formula; symmetry; method; remark; result
RuSF2; P2_1/c; r2SCAN+rVV10; -; "volume of the unit cell 228.0 Å³; number of formula units Z 4"
VWCO; R3m; r2SCAN meta-GGA; -; volume of the unit cell (hexagonal axes, Z = 3) 123.4 Å³
LuTaN2O; P21/c; MACE-MPA-0 (machine-learned potential); -; "volume of the unit cell 250.4 Å³; number of atoms in the cell 20"
Sr2RuZrO6; I4/m; MACE-MPA-0 (machine-learned potential); -; "volume of the unit cell 269.6 Å³; number of formula units Z 2"
YB2C2; I4/mcm; r2SCAN meta-GGA; -; "volume of the unit cell 204.6 Å³; number of formula units Z 4"
ZnAlBSe4; I-4; r2SCAN meta-GGA; -; volume of the unit cell (Z = 2) 307.6 Å³
ZrRuN2; R-3m; GGA-PBEsol; -; "volume of the unit cell (hexagonal axes) 125.3 Å³; number of formula units Z 3; volume per atom 10.44 Å³"
Li2ThPt2; R-3m; r2SCAN meta-GGA; -; volume of the unit cell (hexagonal axes, 15 atoms) 276.3 Å³
zinc-blende CdSe; F-43m; PET-OMAD-S (machine-learned potential); -; volume of the unit cell (Z = 4) 225.2 Å³
Y2RuGa6; Fm-3m; GGA-PBE; -; volume of the unit cell (36 atoms) 677.5 Å³
Mg3CdSn2Se6; P4mm; rev-vdW-DF2; -; "volume of the unit cell (12 atoms) 328.3 Å³; volume per atom 27.36 Å³"
Bi2S3; R-3m; PET-OMat-S+D3(BJ) (machine-learned potential); -; "volume of the unit cell (hexagonal axes) 383.3 Å³; number of atoms in the cell 15; volume per atom 25.56 Å³"
C2H8I3N; Pccn; r2SCAN+rVV10; -; "volume of the unit cell (Z = 4) 882.0 Å³; volume per atom 15.75 Å³"
TmAu2; Imma; GGA-PBE; -; "volume of the unit cell 260.0 Å³; number of formula units Z 4"
SrTiO3; P4mm; MACE-MPA-0+D3(BJ) (machine-learned potential); -; "volume of the unit cell (5 atoms) 60.26 Å³; volume per atom 12.05 Å³"
Sr2AgAl; P2_1/m; r2SCAN+SOC; -; volume of the unit cell (8 atoms) 263.3 Å³
HfSc3Ga2Al2; C2/m; GGA-PBE; -; "volume of the unit cell (Z = 2) 304.0 Å³; volume per atom 19.00 Å³"
Sc8Mg; Fmmm; r2SCAN meta-GGA; -; "volume of the unit cell 893.9 Å³; number of formula units Z 4"
Y2ScGaN4; R3m; r2SCAN+rVV10; -; "volume of the unit cell (hexagonal axes) 297.5 Å³; number of formula units Z 3"
CaNiSe2; Cmcm; r2SCAN meta-GGA; -; volume of the unit cell (16 atoms) 363.9 Å³
NiBr2; Pa-3; r2SCAN meta-GGA; "not the ground state; doubtful"; "volume of the unit cell 242.3 Å³; number of formula units Z 4"
C54 TiGe2; Fddd; r2SCAN meta-GGA; -; volume of the unit cell (24 atoms) 382.1 Å³
ZrTaC2; P4/mmm; GGA-PBE; -; volume of the unit cell (4 atoms) 47.99 Å³
Ca2Pd2Al4SiGe; Amm2; LAK; -; "volume of the unit cell 380.8 Å³; number of formula units Z 2"
KZn4SbO7; P6_3mc; r2SCAN meta-GGA; -; volume of the unit cell (26 atoms) 324.5 Å³
Bi; Fm-3m; GGA-PBE; -; volume of the unit cell (4 atoms) 127.2 Å³
NiC3Bi; R-3m; r2SCAN+rVV10; -; "volume of the unit cell (hexagonal axes) 460.2 Å³; number of atoms in the cell 30; volume per atom 15.34 Å³"
β-Y2Si2O7; -; r2SCAN meta-GGA; -; volume of the unit cell (Z = 2) 287.0 Å³
PdNi3Si4; Pm; GGA-PBEsol; -; "volume of the unit cell (Z = 1) 100.2 Å³; volume per atom 12.52 Å³"
farringtonite-type Co3(PO4)2; -; r2SCAN+U; -; volume of the unit cell (Z = 2) 320.3 Å³
InAlPAs; R3m; r2SCAN meta-GGA; -; "volume of the unit cell (hexagonal axes) 291.0 Å³; number of formula units Z 3"
Zr3FeAl3Si2; P-62m; GGA-PBEsol; -; volume of the unit cell (9 atoms) 145.5 Å³